Simulation summary

formula; space group; case; theory; result
rhombohedral Nb2NiV3; #166; -; PBEsol+DMFT; "maximum long-time d-shell magnetic moment in the paramagnetic phase 0.246 μB; largest instantaneous d-shell moment m_inst 1.900 μB; quasiparticle mass renormalisation 1.274"
orthorhombic BiIn6Ni4Sb; #38; -; PBEsol+DMFT; "maximum long-time d-shell magnetic moment in the paramagnetic phase 0.055 μB; largest instantaneous d-shell moment m_inst 0.956 μB; quasiparticle mass renormalisation 1.171"
Sr2HfNiO6; P4/mmm; -2.25% biaxial strain in the (110) plane; PBEsol+DMFT; "maximum long-time d-shell magnetic moment in the paramagnetic phase 0.192 μB; largest instantaneous d-shell moment m_inst 1.230 μB; quasiparticle mass renormalisation 1.167"
tetragonal MgMnSc2; #123; -; PBEsol+DMFT; "maximum long-time d-shell magnetic moment in the paramagnetic phase 1.164 μB; largest instantaneous d-shell moment m_inst 2.208 μB; quasiparticle mass renormalisation 1.773"
LaFeSi2; Cmcm; -; PBEsol+DMFT; "maximum long-time d-shell magnetic moment in the paramagnetic phase 0.331 μB; largest instantaneous d-shell moment m_inst 1.728 μB; quasiparticle mass renormalisation 1.315"
tetragonal As2Ni7Si; #139; -; PBEsol+DMFT; "maximum long-time d-shell magnetic moment in the paramagnetic phase 0.059 μB; largest instantaneous d-shell moment m_inst 0.995 μB; quasiparticle mass renormalisation 1.325"
L12 Fe3Ga; -; +0.75% uniaxial strain parallel to [111]; PBEsol+DMFT; "maximum long-time d-shell magnetic moment in the paramagnetic phase 1.664 μB; largest instantaneous d-shell moment m_inst 2.264 μB; quasiparticle mass renormalisation 4.339"
orthorhombic ordered Be2Zr0.5Ti0.5; #71; -1% (001) biaxial strain; PBEsol+DMFT; "maximum long-time d-shell magnetic moment in the paramagnetic phase 0.175 μB; largest instantaneous d-shell moment m_inst 1.717 μB; quasiparticle mass renormalisation 1.095"
tetragonal TiW3; #129; -; PBEsol+DMFT; "maximum long-time d-shell magnetic moment in the paramagnetic phase 0.245 μB; largest instantaneous d-shell moment m_inst 1.637 μB; quasiparticle mass renormalisation 1.118"
trigonal Co5Pd; #164; external pressure of 10 GPa; PBEsol+DMFT; "maximum long-time d-shell magnetic moment in the paramagnetic phase 0.974 μB; largest instantaneous d-shell moment m_inst 1.680 μB; quasiparticle mass renormalisation 2.323"
monoclinic Au4Mn2Zn3; #12; -; PBEsol+DMFT; "maximum long-time d-shell magnetic moment in the paramagnetic phase 3.678 μB; largest instantaneous d-shell moment m_inst 3.772 μB"
B2 CoFe; Pm-3m; +3% biaxial strain in the (110) plane; PBEsol+DMFT; "maximum long-time d-shell magnetic moment in the paramagnetic phase 2.376 μB; largest instantaneous d-shell moment m_inst 2.657 μB"
tetragonal PdTa2; #129; -; PBEsol+DMFT; "maximum long-time d-shell magnetic moment in the paramagnetic phase 0.008 μB; largest instantaneous d-shell moment m_inst 0.805 μB; quasiparticle mass renormalisation 1.005"
orthorhombic CoFe2Ge8Ni; #71; -; PBEsol+DMFT; "maximum long-time d-shell magnetic moment in the paramagnetic phase 0.475 μB; largest instantaneous d-shell moment m_inst 1.688 μB; quasiparticle mass renormalisation 1.577"
tetragonal IrNi4PtRu2Si4; #107; -; PBEsol+DMFT; "maximum long-time d-shell magnetic moment in the paramagnetic phase 0.329 μB; largest instantaneous d-shell moment m_inst 1.486 μB; quasiparticle mass renormalisation 1.326"
tetragonal CoTi2; #139; -; PBEsol+DMFT; "maximum long-time d-shell magnetic moment in the paramagnetic phase 0.282 μB; largest instantaneous d-shell moment m_inst 1.649 μB; quasiparticle mass renormalisation 1.381"
trigonal HfMn8Ta3; #156; -; PBEsol+DMFT; "maximum long-time d-shell magnetic moment in the paramagnetic phase 1.022 μB; largest instantaneous d-shell moment m_inst 2.302 μB"
tetragonal Fe5Li; #123; -; PBEsol+DMFT; "maximum long-time d-shell magnetic moment in the paramagnetic phase 2.043 μB; largest instantaneous d-shell moment m_inst 2.492 μB"
CsIn2NbTe4; I-42m; -; PBEsol+DMFT; "maximum long-time d-shell magnetic moment in the paramagnetic phase 0.004 μB; largest instantaneous d-shell moment m_inst 1.738 μB"
Cs3MnCl5; I4/mcm; -; PBEsol+DMFT; "maximum long-time d-shell magnetic moment in the paramagnetic phase 4.838 μB; largest instantaneous d-shell moment m_inst 4.854 μB"
tetragonal Co4GaNi3; #139; fixed Pt4Ni3Ga cell; PBEsol+DMFT; "maximum long-time d-shell magnetic moment in the paramagnetic phase 1.555 μB; largest instantaneous d-shell moment m_inst 1.846 μB"
orthorhombic B4CrSc; #65; -; PBEsol+DMFT; "maximum long-time d-shell magnetic moment in the paramagnetic phase 0.214 μB; largest instantaneous d-shell moment m_inst 1.888 μB; quasiparticle mass renormalisation 1.209"
Co4Ni; I4/m; -; PBEsol+DMFT; "maximum long-time d-shell magnetic moment in the paramagnetic phase 0.873 μB; largest instantaneous d-shell moment m_inst 1.645 μB; quasiparticle mass renormalisation 2.435"
trigonal ordered Ta0.5Nb0.5N; #164; -; PBEsol+DMFT; "maximum long-time d-shell magnetic moment in the paramagnetic phase 0.047 μB; largest instantaneous d-shell moment m_inst 1.600 μB"
PtCoAl; P63/mmc; -; PBEsol+DMFT; "maximum long-time d-shell magnetic moment in the paramagnetic phase 0.528 μB; largest instantaneous d-shell moment m_inst 1.444 μB; quasiparticle mass renormalisation 1.839"
tetragonal MnNbNi2; #139; -; PBEsol+DMFT; "maximum long-time d-shell magnetic moment in the paramagnetic phase 2.201 μB; largest instantaneous d-shell moment m_inst 2.789 μB"
rhombohedral Al2Co2Ti; #160; -; PBEsol+DMFT; "maximum long-time d-shell magnetic moment in the paramagnetic phase 0.381 μB; largest instantaneous d-shell moment m_inst 1.651 μB"
tetragonal GdMn2Si2; #139; (100) slab, 3.9 Å thin film; PBEsol+DMFT; "maximum long-time d-shell magnetic moment in the paramagnetic phase 2.917 μB; largest instantaneous d-shell moment m_inst 3.205 μB"
orthorhombic Pt5Ti; #65; -; PBEsol+DMFT; "maximum long-time d-shell magnetic moment in the paramagnetic phase 0.040 μB; largest instantaneous d-shell moment m_inst 1.545 μB; quasiparticle mass renormalisation 1.016"
monoclinic Br3CsPd; #12; -; PBEsol+DMFT; "maximum long-time d-shell magnetic moment in the paramagnetic phase 0.000 μB; largest instantaneous d-shell moment m_inst 0.799 μB"
tetragonal Al3Co2Cu2; #107; -; PBEsol+DMFT; "maximum long-time d-shell magnetic moment in the paramagnetic phase 0.294 μB; largest instantaneous d-shell moment m_inst 1.366 μB; quasiparticle mass renormalisation 1.501"
tetragonal FeTa5; #123; -; PBEsol+DMFT; "maximum long-time d-shell magnetic moment in the paramagnetic phase 0.410 μB; largest instantaneous d-shell moment m_inst 1.804 μB; quasiparticle mass renormalisation 1.173"